Simulation summary

Al4PAs3 (I-42m) by r2SCAN+D3(BJ) -> cell volume V 352.6 Å³, number of formula units Z 2
MgLa$_2$Hg$_3$ intermetallic (#123) by r2SCAN+D3(BJ) -> unit cell volume 152.5 Å³, number of atoms in the cell 6
La$_2$LiAuIn$_4$ intermetallic (#38) by PET-OMat-S (machine-learned potential) -> unit cell volume 406.6 Å³, number of atoms in the cell 16, volume per atom 25.41 Å³
BiSb$_3$P$_4$S$_4$ (#1) by r2SCAN+D3(BJ) -> unit cell volume (12 atoms) 317.7 Å³
CuZnO2 (P-4m2) by DFT (LDA) -> unit cell volume (Z = 2) 88.37 Å³, volume per atom 11.05 Å³
Cd$_3$Hg$_3$S$_2$Se$_4$ (#156) by DFT-PBEsol -> volume of the conventional unit cell 329.6 Å³, number of formula units Z 1, volume per atom 27.46 Å³
zinc-blende HgSe (F-43m) by Stillinger-Weber (force field) -> conventional cell volume 225.2 Å³, number of atoms in the cell 8
HfRuSi (P-62m) by DFT-r2SCAN -> cell volume V (9 atoms) 139.5 Å³, volume per atom 15.50 Å³
OsBe intermetallic (#187) by DFT-r2SCAN -> cell volume V 23.10 Å³, number of atoms in the cell 2
In4Te2SeS (P3m1) by MACE-MPA-0+D3(BJ) (machine-learned potential) -> conventional cell volume (8 atoms) 252.1 Å³
SiGe (#44) by DFT-PBEsol -> unit cell volume 255.3 Å³, number of formula units Z 6
La2YO3 (C2/m) by DFT-r2SCAN -> unit cell volume (12 atoms) 191.6 Å³
SrFeAsO (#129) by DFT-r2SCAN -> volume of the conventional unit cell (8 atoms) 161.3 Å³
aluminum telluride (Al$_2$Te$_5$) (#12) by PET-OMat-S+D3(BJ) (machine-learned potential) -> unit-cell volume (Z = 2) 436.7 Å³, volume per atom 31.20 Å³
InAl$_2$BP$_4$ (#160) by r2SCAN+D3(BJ)-ATM -> conventional cell volume (hexagonal axes, Z = 3) 465.8 Å³, volume per atom 19.41 Å³
Li5InO4 (P2/m) by SevenNet-l3i5 (machine-learned potential) -> cell volume (Z = 1) 95.39 Å³
Ba$_2$STe (#166) by PBEsol+D3 -> unit cell volume (hexagonal axes) 431.3 Å³, number of formula units Z 3
calcium cadmium oxide (Ca$_2$CdO$_3$) (#164) by r2SCAN+rVV10 -> unit-cell volume (Z = 1) 80.04 Å³
ThCd$_2$Sn intermetallic (#123) by DFT-r2SCAN -> cell volume (Z = 1) 103.6 Å³
Sn3Si7 (I-4m2) by GFN1-xTB (tight binding) -> unit cell volume 499.0 Å³, number of formula units Z 2
LaNiAl$_2$ intermetallic (#63) by PET-OMat-S (machine-learned potential) -> unit cell volume 317.0 Å³, number of formula units Z 4
rubidium platinum telluride (Rb$_2$Pt$_3$Te$_4$) (#69) by DFT-r2SCAN -> unit cell volume (36 atoms) 1174 Å³
Ti$_3$Pt$_3$Ge$_2$C (#119) by r2SCAN+rVV10 -> volume of the conventional unit cell 294.9 Å³, number of formula units Z 2
Au$_3$Cd$_2$ intermetallic (#139) by DFT-r2SCAN -> cell volume V 185.3 Å³, number of atoms in the cell 10, volume per atom 18.53 Å³